Y5Se7 (C2/m, No. 12) / r2SCAN, from the optical spectrum / free-carrier plasma frequency ωp: 2.02 eV
SrPd2In2 (P4/nmm), wavelength: 633, thickness: 10 / PBEsol, from the optical spectrum / free-carrier plasma frequency ωp: 4.90 eV
CuMgGe (P4/nmm, No. 129), wavelength: 300, thickness: 10 / PBEsol, from the optical spectrum / free-carrier plasma frequency ωp: 6.03 eV
SnInNa2 (P4/mmm, No. 123) / r2SCAN+rVV10, from the optical spectrum / free-carrier plasma frequency ωp: 7.17 eV
Co6MgP4 (P-6m2, No. 187) / r2SCAN, from the optical spectrum / free-carrier plasma frequency ωp: 2.33 eV
CdMgCa (Imma, No. 74), wavelength: 300, thickness: 10 / PBEsol, from the optical spectrum / free-carrier plasma frequency ωp: 5.35 eV
Na2PtIn (F-43m), wavelength: 633, thickness: 10 / PBE, from the optical spectrum / free-carrier plasma frequency ωp: 5.59 eV
BiIn13Ba2Te2 (Cmcm, No. 63), wavelength: 633, thickness: 10 / r2SCAN+rVV10, from the optical spectrum / free-carrier plasma frequency ωp: 4.80 eV
YZrSb (I4/mmm) / r2SCAN, from the optical spectrum / free-carrier plasma frequency ωp: 3.32 eV
AlSc2 (P6_3/mmc, No. 194) / r2SCAN, from the optical spectrum / free-carrier plasma frequency ωp: 2.96 eV
Os2BaB2 (I4/mmm, No. 139) / r2SCAN+rVV10, from the optical spectrum / free-carrier plasma frequency ωp: 3.39 eV
ThSbTe (P4/nmm, No. 129) / r2SCAN, from the optical spectrum / free-carrier plasma frequency ωp: 4.23 eV
In2PtBa (Cmcm, No. 63), wavelength: 633, thickness: 10 / PBE, from the optical spectrum / free-carrier plasma frequency ωp: 3.74 eV
AlAuTi (P6_3/mmc, No. 194) / r2SCAN, from the optical spectrum / free-carrier plasma frequency ωp: 2.86 eV
half-Heusler AuLiSb / r2SCAN, from the optical spectrum / free-carrier plasma frequency ωp: 6.34 eV
Ba2RhO4 (I4/mmm) / r2SCAN, from the optical spectrum / free-carrier plasma frequency ωp: 2.60 eV
NbBa2O4 (I4/mmm, No. 139) / r2SCAN+rVV10, from the optical spectrum / free-carrier plasma frequency ωp: 2.81 eV
PdLi (P-6m2, No. 187), wavelength: 633, thickness: 10 / r2SCAN, from the optical spectrum / free-carrier plasma frequency ωp: 6.31 eV
CdMg2Ca2 (I4/mmm, No. 139) / r2SCAN, from the optical spectrum / free-carrier plasma frequency ωp: 5.58 eV
Cu4KS3 (P4/mmm, No. 123), wavelength: 2480, thickness: 10 / r2SCAN, from the optical spectrum / free-carrier plasma frequency ωp: 2.23 eV
Cu3K3S4 (P-6m2, No. 187), wavelength: 633, thickness: 10 / r2SCAN, from the optical spectrum / free-carrier plasma frequency ωp: 2.47 eV
Bi2Pd2Li3 (R3m, No. 160) / r2SCAN, from the optical spectrum / free-carrier plasma frequency ωp: 6.01 eV
BiSb2 (P-3m1, No. 164) / r2SCAN+rVV10, from the optical spectrum / free-carrier plasma frequency ωp: 1.96 eV
AlIn3Ba (I4mm, No. 107), wavelength: 250, thickness: 10 / PBEsol, from the optical spectrum / free-carrier plasma frequency ωp: 3.92 eV
Al5Pt4Si3 (P-43m, No. 215) / r2SCAN, from the optical spectrum / free-carrier plasma frequency ωp: 5.61 eV
RaOs2B2 (I4/mmm) / r2SCAN+rVV10, from the optical spectrum / free-carrier plasma frequency ωp: 3.08 eV
BiLuTe (P4/nmm, No. 129) / r2SCAN, from the optical spectrum / free-carrier plasma frequency ωp: 4.72 eV
Pb3Zr5Sb (P6_3/mcm, No. 193) / r2SCAN, from the optical spectrum / free-carrier plasma frequency ωp: 2.69 eV
ZnCa (Pm-3m, No. 221), wavelength: 633, thickness: 10 / r2SCAN, from the optical spectrum / free-carrier plasma frequency ωp: 6.39 eV
Ta3Hg2S6 (Amm2, No. 38) / r2SCAN+rVV10, from the optical spectrum / free-carrier plasma frequency ωp: 3.05 eV
Sn2Mg2Ca (I4/mmm, No. 139) / r2SCAN, from the optical spectrum / free-carrier plasma frequency ωp: 6.58 eV
AuPd2Te3Se3 (P31m, No. 157) / r2SCAN+rVV10, from the optical spectrum / free-carrier plasma frequency ωp: 4.75 eV